{"formula": "BaB2GeO6", "sg": "R-3, no. 148", "case": "under uniaxial strain of -0.75% in the [0001] direction", "xc": "r2SCAN", "lowest optical-branch frequency at the BZ center (negative for an imaginary mode) [cm-1]": 107.4, "orientationally averaged electronic relative permittivity ε_r,∞": 3.102, "polarization-averaged long-wavelength refractive index": 1.761, "birefringence (n_e − n_o)": -0.095}
{"formula": "Cd4S3Se", "sg": "I4/mmm, no. 139", "xc": "PBEsol", "lowest optical-branch frequency at the BZ center (negative for an imaginary mode) [cm-1]": 48.47}
{"formula": "Cd3ZnS2Te2", "sg": "P3m1", "case": "at 4.5 GPa", "xc": "PBEsol", "lowest optical-branch frequency at the BZ center (negative for an imaginary mode) [cm-1]": 11.43}
{"formula": "krypton (Kr)", "sg": "P63/mmc, no. 194", "case": "at a pressure of 3 GPa", "xc": "r2SCAN+D3(BJ)", "lowest optical-branch frequency at the BZ center (negative for an imaginary mode) [cm-1]": 46.72}
{"formula": "AgAl3As2Te2", "sg": "P-4m2, no. 115", "case": "ε_biax = +0.8% in the (100) plane", "xc": "r2SCAN", "lowest optical-branch frequency at the BZ center (negative for an imaginary mode) [cm-1]": 33.95}
{"formula": "hcp magnesium metal", "sg": "P63/mmc, no. 194", "case": "ε_biax = +3% in the (0001) plane", "xc": "EAM (force field)", "lowest optical-branch frequency at the BZ center (negative for an imaginary mode) [cm-1]": 167.2}
{"formula": "MgZrN2", "sg": "R-3m, no. 166", "case": "at a pressure of 10 GPa", "xc": "PBEsol", "lowest optical-branch frequency at the BZ center (negative for an imaginary mode) [cm-1]": 195.0, "orientationally averaged electronic relative permittivity ε_r,∞": 8.968, "isotropic average of the lattice thermal conductivity tensor at 300 K [W/(m·K)]": 25.77, "κ_lat ⊥ c at 300 K [W/(m·K)]": 29.21, "c-axis component of the lattice thermal conductivity tensor at 300 K [W/(m·K)]": 18.87, "mean κ_lat of the monoisotopic crystal at T = 300 K [W/(m·K)]": 27.29}
{"formula": "cuprite (copper(I) oxide)", "xc": "PBEsol", "lowest optical-branch frequency at the BZ center (negative for an imaginary mode) [cm-1]": 67.88}